tetragonal AgAl2SbSe2 in I-4m2, No. 119 by r2SCAN+rVV10 → bulk modulus 59 GPa
cubic LaIr3B in Pm-3m, No. 221 by PET-OMat-S (machine-learned potential) → lowest optical phonon at the zone centre (negative if imaginary) 55.40 cm⁻¹
hexagonal ZrPtIn in P-62m, No. 189 by SOGGA → density of states within about 0.2 eV of the Fermi level 0.310 states/eV per atom, shear modulus (Hill average) 69.28 GPa, Young's modulus (Hill average) 181.8 GPa, elastic constant C11 262.9 GPa, elastic constant C12 117.3 GPa, elastic constant C13 129.2 GPa
orthorhombic Ru2HfSi in Cmcm, No. 63 by r2SCAN meta-GGA → mean Bader basin volume (Ru) 17.8 Å³, mean Bader basin volume (Hf) 12.5 Å³, mean Bader basin volume (Si) 11.6 Å³
rhombohedral Sr2ZnAl in R3m, No. 160 by r2SCAN+rVV10 → layer thickness between outermost nuclei 4.07 Å, layer strain when freed 1.3 %, layer spacing in the crystal 8.06 Å, shortest contact between layers 4.56 Å
cubic gold(100) contact to tetragonal silver zinc tin sulfide (001) by r2SCAN+rVV10 with HSE06 band edges (remark: this method failed a lab check: a barrier's change between two metals on one substrate) → electron barrier 0.451 eV, hole barrier 0.873 eV
Cr3GeN in P-421m by r2SCAN meta-GGA → interband ε2 (0.5 eV) 72, interband ε2 (0.75 eV) 40, interband ε2 (1 eV) 29, interband ε2 (1.25 eV) 21, interband ε2 (1.5 eV) 22, interband ε2 (2 eV) 17
cubic Ni3Pd4Ga in Im-3m, No. 229, (111) facet, non-spin-polarized by DFT (PBEsol) → surface energy 2.10 J/m2
tetragonal MoPtAl2 in P4/mmm, No. 123, -1% biaxial strain parallel to (001) by HSEsol+SOC → lowest optical phonon at the zone centre (negative if imaginary) 107.8 cm⁻¹
triclinic NaAmP2S6 in P-1, No. 2 by r2SCAN meta-GGA → formation energy -0.98 eV/atom
orthorhombic CaAuGa4 in Cmcm, No. 63 by r2SCAN meta-GGA → interband ε2 (0.5 eV) 97, interband ε2 (0.75 eV) 76, interband ε2 (1 eV) 57, interband ε2 (1.25 eV) 43, interband ε2 (1.5 eV) 43, interband ε2 (2 eV) 28
orthorhombic Y2CoRuZn in Imm2, No. 44 by r2SCAN meta-GGA → largest spin moment within a sphere 1.52 μB
melt-quenched amorphous Fe0.8B0.12Nb0.08 by r2SCAN meta-GGA (remark: a learned potential made the glass) → harmonic heat capacity (100 K) 0.228 J/(g K), harmonic heat capacity (150 K) 0.315 J/(g K), harmonic heat capacity (200 K) 0.365 J/(g K), harmonic heat capacity (250 K) 0.395 J/(g K), harmonic heat capacity (300 K) 0.413 J/(g K), harmonic heat capacity (400 K) 0.435 J/(g K)
tetragonal Ni2RhPd in P4/mmm, No. 123 by r2SCAN meta-GGA → shear modulus 94.3 GPa, Young's modulus 246 GPa, Poisson ratio 0.31, density 10.7 g/cm³, hydrostatic bulk modulus 212 GPa, universal anisotropy index 0.62
orthorhombic thallium(III) fluoride in Pnma, No. 62, at 300 kelvin by r2SCAN meta-GGA → lattice thermal conductivity 2.4 W/(m K), isotopically pure lattice thermal conductivity 2.4 W/(m K), lattice thermal conductivity in 100 nm grains 2.0 W/(m K), lattice thermal diffusivity 0.81 mm²/s, isochoric heat capacity 2.92 MJ/(m³ K), heat capacity weighted anharmonic linewidth percent of frequency 5.3
tetragonal YMn2GeSi in I4mm, No. 107, (100) facet, slab thickness = 7.7 Å by DFT-LDA → density of states within about 0.2 eV of the Fermi level 0.769 states/eV per atom, spin polarisation near the Fermi level -26.32 %, largest spin moment on one atom 2.484 μB
InGaPSb in Pmm2, +3% uniaxial strain along [100], other dimensions held by r2SCAN meta-GGA → energy relative to the unstrained cell 7.754 meV/atom, uniaxial stress, positive in tension 2.963 GPa
orthorhombic Sr12Co5FeGa6As6O18 in C222, No. 21 by r2SCAN meta-GGA → formation energy -2.05 eV/atom
trigonal RbAgNiCl6 in P312, No. 149 by r2SCAN+U+rVV10 → hole mass (in the ab plane) 4.3 m_e
Pd4Pt3Ga in C2/m by r2SCAN meta-GGA → resistivity times mean free path along worst axis 11.8 ×10⁻¹⁶ Ω m²
NiRhAl2 in Pmma by r2SCAN meta-GGA → field gradient Vzz (Ni) 0.71 ×10²¹ V/m², field gradient's asymmetry (Ni) 0.77, quadrupole coupling size (Ni) 2.79 MHz, highest NQR line (Ni) 1.52 MHz, field gradient Vzz (Rh) 1.27 ×10²¹ V/m², field gradient's asymmetry (Rh) 0.57
pyrite-type osmium disulfide, 189Os Mössbauer spectrum by r2SCAN meta-GGA → isomer shift against a source of ¹⁸⁹Ir (Os) 0.88 mm/s
orthorhombic MgAg2 in Cmcm, No. 63 by r2SCAN meta-GGA → elastic constant (C44) 10.2 GPa, elastic constant (C55) 29.9 GPa, elastic constant (C66) 28.0 GPa
(InxGd1−x)2O3 (x = 0.625) in Ia-3, No. 206, randomly substituted solid solution by r2SCAN meta-GGA → mean sizes of spin moments in atomic spheres (Gd) 6.84 μB
tetragonal beryllium hypophosphite in P4_12_12, No. 92, (001) facet, terminated by H over P by r2SCAN+rVV10 → surface energy 0.20 J/m2
argutite (germania), (N(O) + N(O)) complex by HSE06 hybrid DFT (remark: the host may rearrange around N_O–N_O(+4); shallow levels aren't counted) → highest stable charge 4 e
monoclinic Ba6P2NF3 in C2/m, No. 12 by r2SCAN+rVV10 shifted to the HSE06 gap → computed onset above band gap 0.21 eV, onset of direct absorption at 10 per μm 2.43 eV, direct absorption at 589 nm 4.4 per μm, efficiency of an ideal solar cell 0.5 μm thick by direct absorption 21.4 %
tetragonal CaY4Se5 in I4/m, No. 87 by r2SCAN meta-GGA → resistivity times mean free path along worst axis 17.0 ×10⁻¹⁶ Ω m²
glassy Si0.53Na0.26Zr0.12Ti0.09O1.61 by r2SCAN+rVV10 (remark: a learned potential made the glass) → mean Born charge (Na) 1.11 e, mean Born charge (O) -1.79 e, mean Born charge (Si) 3.25 e, mean Born charge (Ti) 3.88 e, mean Born charge (Zr) 4.45 e
CeIr2P2 in I4/mmm, on the lattice of CeNi2P2 by DFT (PBEsol) → mean distance to the nearest neighbour 2.351 Å, mean distance from the Ir site to its 4 nearest neighbours 2.346 Å
orthorhombic Sr(OH)2·H2O in Pmc2_1, No. 26 by r2SCAN+rVV10 → rms displacement along one axis at 298 K (Sr) 0.096 Å, rms displacement along one axis at 298 K (O) 0.120 Å, rms displacement along one axis at 298 K (H) 0.175 Å
rhombohedral YAlS3 in R-3, No. 148 by r2SCAN shifted to the HSE06 gap → onset of direct absorption at 1 per μm 3.23 eV, computed onset above band gap 0.27 eV, onset of direct absorption at 10 per μm 3.69 eV, direct absorption at 589 nm 0.00 per μm, efficiency of an ideal solar cell 0.5 μm thick by direct absorption 2.4 %